Calculations on F5 Pu2 (Ibam, #72) with DFT (r2SCAN) yield a net moment of 0.00 μB/atom.